First-principles data

| Compound | Symmetry | Method | Unit cell volume [Å³] | Number of formula units Z |
|---|---|---|---|---|
| BrCl5Tl2V | I4mm | PBEsol | 449.9 | 2 |